* Mg7Mn5O12 [#156]: r2SCAN+U shifted to the HSE06 gap photon energy at which the direct absorption coefficient reaches 1 μm⁻¹ 4.43 eV, theoretical excess of the optical onset over the energy gap 0.76 eV, photon energy at which the direct absorption coefficient reaches 10 μm⁻¹ 5.19 eV, α_direct at λ = 589 nm 0.00 per μm, limiting efficiency of a 0.5-micrometre-thick solar cell based on the direct absorption spectrum 0.0 %
* Sc3PdZn3Ge2 [#189]: r²SCAN Sc 3d orbital occupancy per atom 2.0, mean energy of the filled scandium 3d states measured from the Fermi level -2.03 eV, Pd 4d orbital occupancy per atom 9.4, mean energy of the filled palladium 4d states measured from the Fermi level -3.47 eV, Zn 3d orbital occupancy per atom 10, mean energy of the filled zinc 3d states measured from the Fermi level -7.43 eV
* Fe2Ni8Rh [#12]: r2SCAN+SOC orbital magnetic moment of rhodium with spins along the b axis 0.030 μB
* Ca4MgTe5 [#71]: LDA heat of formation -1.55 eV atom⁻¹
* Ba3FeO4 [#167]: HSE06 theoretical bandgap 3.32 eV
* CoSbO2I [P21/m]: r2SCAN+U+rVV10 effective electron mass at 7° to the a* axis 3.6 m_0, m_e* along b 13 m_0, electron effective mass in a direction tilted 7 degrees from the c axis 15 m_0
* YZn4Ag [#216]: MS2 volume 16.8 A^3/atom
* Ir2ZnB [#63]: r²SCAN 400–700 nm absorption cross section per volume of a sphere in water in the small-particle limit 14 μm²/μm³, 700–1350 nm absorption cross section per volume of a sphere in water in the small-particle limit 8.0 μm²/μm³
* Hg3ZnSTe3 [R3m], +2.4% biaxial strain in the (11-20) plane: HISS theoretical bandgap 0.67 eV
* P63/mmc Ta2AlC (0001)/P63/mmc Os (0001) interface: r2SCAN+rVV10 work of separation (WoS) 6.40 J/m², d_min (film–substrate) 2.58 angstrom, junction contact potential -0.409 eV
* Sr2AgZn [Fm-3m]: LDA second-order elastic constant C44 23.38 GPa, ν (Hill average) 0.276, polycrystalline longitudinal sound velocity 3.382 km s⁻¹, transverse elastic wave velocity in the polycrystal 1.881 km s⁻¹, Debye temperature derived from elastic moduli 208.6 K
* RbSrInO3 [Cmcm]: r²SCAN energy above the convex hull 35 meV/atom, cohesive energy per atom 4.36 eV atom⁻¹, D_calc 4.96 g/cc
* Cs3Sc2CrSe6 [#12]: r2SCAN+rVV10 saturation magnetic polarisation J_s 0.10 T
* ScPd2Au8 [#12]: r²SCAN interband ε_2 at 3 eV 11, interband ε_2 at 5 eV 6.5
* Pt5CdP [#123]: r²SCAN Pt 5d orbital occupancy per atom 9.0, mean energy of the filled platinum 5d states measured from the Fermi level -3.17 eV, Cd 4d orbital occupancy per atom 10, mean energy of the filled cadmium 4d states measured from the Fermi level -8.61 eV, P 3p orbital occupancy per atom 3.5, mean energy of the filled phosphorus 3p states measured from the Fermi level -6.12 eV
* La8ScTi3Ru4O24 [P-1]: r²SCAN D_calc 6.94 g/cc, energy above the lowest-energy combination of other phases 62 meV/atom, cohesive energy per atom 6.64 eV atom⁻¹, DOS at the Fermi level 0.13 per eV per atom
* CsBe2(BO3)F2 [#155], negative charge carriers (e⁻): HSE06+SOC (S²σ/τ)_max at room temperature 3.0 ×10¹⁰ W/(m K² s), (S²σ/τ)_max at T = 600 K 8.2 ×10¹⁰ W/(m K² s), (S²σ/τ)_max at T = 900 K 15 ×10¹⁰ W/(m K² s)
* kiddcreekite (Cu6SnWS8), point defect V_S, site 16e, (x, y, z) = (0.38, 0.38, 0.38), μ limit with the lowest defect E_form: r2SCAN with HSE06 band edges (remark: further charges may be stable) ΔH_f (E_F = E_VBM + E_g/2) 1.35 eV
* TaPt [#129], under biaxial strain of -3% in the (100) plane: PET-OMat-S (machine-learned potential) lowest Γ-point phonon frequency excluding acoustic modes (imaginary reported as negative) 105.3 cm-1
* Co8Ir [I4/mmm]: r²SCAN Co root mean square displacement (1D RMSD) at 0 K 0.039 angstrom, Ir root mean square displacement (1D RMSD) at 0 K 0.028 angstrom
* Fr2NaYbF6 [#225]: HSE06 theoretical bandgap 6.59 eV
* Cs3LaCe2Te6 [#12]: HSE06 theoretical bandgap 2.22 eV
* Ca4CdSnPb [R-3m], 2 + 2 superlattice: r²SCAN density of electronic states g(E) within roughly 0.4 eV on either side of the Fermi level 0.227 states/eV per atom
* Na5Cm4Si4O16F [#82]: r²SCAN maximum sphere-projected spin moment 6.41 μB, splitting between spin-up and spin-down bands averaged over the top 1 eV of filled states 0.008 eV, average spin splitting within 1 eV above the conduction band minimum 0.005 eV, energy of the most stable non-altermagnetic spin configuration with respect to the most stable altermagnetic one -0.1 meV per magnetic atom
* CaSc2O4 [#227], negative charge carriers (e⁻): HSE06+SOC (S²σ/τ)_max at room temperature 7.6 ×10¹⁰ W/(m K² s), (S²σ/τ)_max at T = 600 K 21 ×10¹⁰ W/(m K² s), (S²σ/τ)_max at T = 900 K 38 ×10¹⁰ W/(m K² s)
* klockmannite CuSe [#194]: r2SCAN+SOC (remark: The undoped crystal's own electrons and holes change the coefficient by 10 μV/K or more up to 10²¹ per cm³ at 300 K, up to 10²¹ at 600 K and up to 10²¹ at 900 K, and the second set's often at heavier doping and lower temperature too. Those values hang on the overlap, and on giving electrons and holes the same relaxation time. r2SCAN can close a real gap) intrinsic σ/τ along the a axis at room temperature 300 ×10¹⁸ per Ω m s, intrinsic σ/τ along the a axis at 600 K 300 ×10¹⁸ per Ω m s, intrinsic σ/τ along the a axis at 900 K 300 ×10¹⁸ per Ω m s, σ_c/τ (undoped, 300 K) 40 ×10¹⁸ per Ω m s, σ_c/τ (undoped, 600 K) 40 ×10¹⁸ per Ω m s, σ_c/τ (undoped, 900 K) 41 ×10¹⁸ per Ω m s
* ordered Ga0.75Al0.25P0.5As0.5 [#42], neutral point defect As_P, simulation box of 32 atoms: r²SCAN mean outward NN displacement Δr around the defect 0.059 angstrom, maximum host-atom displacement 0.063 angstrom
* Rb2SiH6 [#225], under biaxial strain of -3% in the (111) plane: vdW-DF2 m_e* 0.43 m_0
* ScTi2InC [P4/mmm]: r²SCAN C-site V_zz 0.65 ×10²¹ V/m², C quadrupolar asymmetry parameter η_Q 0.00
* Fm-3m Mg2Ge(111) on R-3m Bi2Te3(0001): r2SCAN+rVV10 work of separation (WoS) 0.573 J/m², d_min (film–substrate) 2.92 angstrom
* TaNiSi [#62]: r²SCAN bulk modulus 238 GPa
* La4SnGeO [#63]: r²SCAN net μ_spin (SOC) 1.27 μB per formula unit